Simulation summary

[r2SCAN meta-GGA] TaNb3As2P2 in C2, +4.5% biaxial strain in the (001) plane: longest P bond length in the first coordination shell = 2.694 Å, strain along the (001) plane normal = -1.837 %